DFT results

We ran r²SCAN+rVV10 on BiAl2Te4 (space group P-4n2) and found that its volume is 35 Å³/atom.

When CuCr4SnSe8 (space group F-43m) is calculated with r2SCAN meta-GGA, the volume is 22 Å³/atom.

When BaRuZn<sub>3</sub> (space group Pm-3m) is calculated with r2SCAN meta-GGA, the volume is 23 Å³/atom.

We ran vdW-DF-cx on HfNbN (space group P4/nmm) and found that its volume is 14 Å³/atom.